Simulation summary

RbCd2Cl5 (Cmcm) by r²SCAN+rVV10 => magnetic moment per formula unit 0.00 μB
Pt2Fe3 (Immm) by GGA-PBEsol (remark: another spin order may be lower) => total spin moment 9.20 μB/formula unit
Eu2Ir2Si (C2/c) by r²SCAN => magnetic moment 13.80 μB/formula unit
YAlTeO6 (P312) by r²SCAN => net moment 0.00 μB/formula unit
Li3MgPt2Ge2 (R3m) by GGA-PBEsol => net moment per formula unit 0.00 μB
MgCuSi2P4 (I-4) by r²SCAN => total spin moment 0.39 μB/formula unit
MnCo3Fe8O16 (P-4m2) by PBE+U (remark: another spin order may be lower) => total magnetic moment per formula unit 26.01 μB
MgBe2Cl6 (P-4n2) by GGA-PBE => total spin moment per formula unit 0.00 μB
NaGaSb4 (F222) by r²SCAN+rVV10 => net magnetic moment per f.u. 0.00 Bohr magnetons
Na3TlI4 (Cmcm) by r²SCAN+rVV10 => magnetic moment 0.00 μB/formula unit
Nb3SiTe6 (Pnma) by r²SCAN+rVV10 => magnetic moment 0.39 μB per formula unit
Ta2CoB2 (P4/mbm) by r²SCAN => net moment 0.00 μB/formula unit